First-principles data

At the r²SCAN level, Sr2ZnO3 (Pnma) shows a mean atomic volume of 14.8 A^3/atom.
At the optB86b-vdW level, Nb2Pd (I4/mcm, no. 140) shows a mean atomic volume of 17.3 A^3/atom.